Calculated properties

With r2SCAN meta-GGA, we obtain for Cr6ScP4 (P-6m2, no. 187) a unit cell volume (11 atoms) of 152.3 Å³.

Calculations on Cu2TlIn5P4S4 (I-42m) with r2SCAN meta-GGA yield a unit cell volume of 756.2 Å³ and a number of atoms in the cell of 32.

Calculations on 3R-WS2 with PBEsol+D3(BJ) yield a unit cell volume (hexagonal axes, 9 atoms) of 147.7 Å³.

Calculations on ZnCsP (P-6m2, no. 187) with HSE06 hybrid DFT yield a unit cell volume (3 atoms) of 85.95 Å³.

With DFT (PBEsol), we obtain for Cd2PbS2Se (P3m1, no. 156) a unit cell volume of 170.2 Å³ and a number of formula units Z of 1.

Calculations on SbAs3Se6 (P21, no. 4) with DFT-LDA yield a unit cell volume of 469.2 Å³, a number of atoms in the cell of 20 and a volume per atom of 23.46 Å³.

With HSE06 hybrid DFT, we obtain for GaNiPdPt (Pmmm, no. 47) a unit cell volume (4 atoms) of 55.85 Å³ and a volume per atom of 13.96 Å³.

With r2SCAN meta-GGA, we obtain for Bi2PtK (R3m, no. 160) a unit cell volume (hexagonal axes, Z = 3) of 377.2 Å³.

With DFT (PBEsol), we obtain for wurtzite ZnTe a unit cell volume of 111.6 Å³ and a number of atoms in the cell of 4.

Calculations on CrFeHoSi2 (Pbcm, no. 57) with DFT (PBE) yield a unit cell volume of 299.6 Å³ and a number of atoms in the cell of 20.

With DFT-LDA, we obtain for Sc5Zn4Al (P4/mmm) a unit cell volume of 175.1 Å³ and a number of atoms in the cell of 10.

With PET-OMAD-S (machine-learned potential), we obtain for NbW4PtAl2 (Pm) a unit cell volume (8 atoms) of 124.1 Å³ and a volume per atom of 15.51 Å³.

With r2SCAN+rVV10, we obtain for SiSe (P-1, no. 2) a unit cell volume of 1987 Å³ and a number of atoms in the cell of 80.

Calculations on Au2Pd3Ba (P6/mmm, no. 191) with DFT-LDA yield a unit cell volume of 115.8 Å³, a number of formula units Z of 1 and a volume per atom of 19.30 Å³.

Calculations on ZnN (F-43m, no. 216) with r2SCAN meta-GGA yield a unit cell volume of 92.56 Å³ and a number of formula units Z of 4.

Calculations on ScN (P-6m2) with MACE-MPA-0 (machine-learned potential) yield a unit cell volume of 24.20 Å³ and a number of formula units Z of 1.

With DFT (PBEsol), we obtain for Pb5SnC2Ge4 (C2, no. 5) a unit cell volume of 630.7 Å³, a number of atoms in the cell of 24 and a volume per atom of 26.28 Å³.

Calculations on Ga2NiBa (P21/m, no. 11) with r2SCAN meta-GGA yield a unit cell volume of 175.3 Å³, a number of atoms in the cell of 8 and a volume per atom of 21.91 Å³.

Calculations on AgCs3F6 (I4/mmm, no. 139) with r2SCAN+rVV10 yield a unit cell volume of 427.0 Å³, a number of formula units Z of 2 and a volume per atom of 21.35 Å³.

With r2SCAN meta-GGA, we obtain for Pt3CaS4 (Pm-3n, no. 223) a unit cell volume (Z = 2) of 292.8 Å³.

Calculations on TlBaI3 (R3c) with HSEsol yield a unit cell volume (hexagonal axes, Z = 6) of 1494 Å³.

With EAM (force field), we obtain for W4Ta (P-1, no. 2) a unit cell volume of 81.03 Å³ and a number of atoms in the cell of 5.

With r2SCAN+D3(BJ)-ATM, we obtain for Cd5SSe4 (I-4, no. 82) a unit cell volume of 555.3 Å³ and a number of formula units Z of 2.

Calculations on IrCrTa2 (P4/mmm, no. 123) with optB88-vdW yield a unit cell volume (Z = 1) of 62.14 Å³.

Calculations on CdLiC12 (P6/mmm, no. 191) with PET-OMAD-S (machine-learned potential) yield a unit cell volume of 175.0 Å³ and a number of atoms in the cell of 14.

Calculations on iron ludwigite (Fe3O5B) (Pbam, no. 55) with r2SCAN+U yield a unit cell volume of 360.7 Å³ and a number of atoms in the cell of 36.

Calculations on Sn2CdZnO6 (R32, no. 155) with MACE-MPA-0 (machine-learned potential) yield a unit cell volume (hexagonal axes, 30 atoms) of 370.1 Å³ and a volume per atom of 12.34 Å³.

With MACE-MPA-0 (machine-learned potential), we obtain for Sr2HfPbO6 (C2/m) a unit cell volume of 290.7 Å³ and a number of atoms in the cell of 20.

With r2SCAN meta-GGA, we obtain for ordered Na2Se0.5S2.5 (Cm, no. 8) a unit cell volume (20 atoms) of 431.4 Å³.

With DFT (PBEsol), we obtain for OsRbCsO4 (I-4, no. 82) a unit cell volume of 368.5 Å³, a number of formula units Z of 2 and a volume per atom of 26.32 Å³.

Calculations on TiZrBa2N4 (P4mm, no. 99) with LAK yield a unit cell volume of 141.0 Å³, a number of atoms in the cell of 8 and a volume per atom of 17.63 Å³.

Calculations on schafarzikite (FeSb2O4) with rev-vdW-DF2 yield a unit cell volume of 431.2 Å³, a number of formula units Z of 4 and a volume per atom of 15.40 Å³.